Simulation summary

Formula	Symmetry	Method	Orientationally averaged coefficient of linear thermal expansion αL at 300 K from fully quasiharmonic r²SCAN calculations [10⁻⁶/K]	Degree of cancellation of the positive thermal expansivity contribution by negative-γ phonon modes at T = 300 K (r2SCAN meta-GGA) [%]
CoCu₃Al₄	P4/mmm	DFT-r2SCAN	15.1	0.00